r2SCAN+rVV10 predicts that Rh₂ScTe₂Tm [P4̄m2] has a unit cell volume (6 atoms) of 126.8 Å³.
r2SCAN+rVV10 predicts that Bi2TeBr [R-3m] has a unit cell volume (hexagonal axes, 24 atoms) of 847.9 Å³.
SevenNet-0+D3(BJ) (machine-learned potential) predicts that InSe [C2/m] has a unit cell volume of 238.6 Å³ and a number of formula units Z of 4.
PET-MAD-S 1.6 (machine-learned potential) gives PPb₂S₆Y [Fm3̄m] a unit cell volume (40 atoms) of 899.6 Å³.
PBEsol gives MgSiB4 [Immm] a unit cell volume (12 atoms) of 107.1 Å³.
r2SCAN predicts that FeHfMgSc [P4mm] has a unit cell volume of 77.15 Å³, a number of formula units Z of 1 and a volume per atom of 19.29 Å³.
PET-OMat-S+D3(BJ) (machine-learned potential) predicts that CaHgSe₂ [R3̄m] has a unit cell volume (hexagonal axes, 12 atoms) of 295.5 Å³.
r2SCAN+SOC gives Cr₇Ge [Pm3̄] a unit cell volume of 93.22 Å³ and a number of formula units Z of 1.
PBEsol predicts that O₆PbRuSc₂ [R3] has a unit cell volume (hexagonal axes) of 374.3 Å³ and a number of formula units Z of 3.
PBEsol predicts that Mg₂Nb₂O₈Sr [R3m] has a unit cell volume (hexagonal axes, Z = 3) of 535.3 Å³ and a volume per atom of 13.72 Å³.
r2SCAN gives Au₈TaZr [Cmmm] a unit cell volume (Z = 2) of 359.0 Å³ and a volume per atom of 17.95 Å³.
PBE+D3(BJ) predicts that PtSe₂Te₂Ti [P3m1] has a unit cell volume (Z = 1) of 137.7 Å³.